First-principles data

Within DFT-r2SCAN, the (001) surface of Nb2W2Mo3 [C2/m] (14.1 Å film) is found to have a work function of 3.80 eV.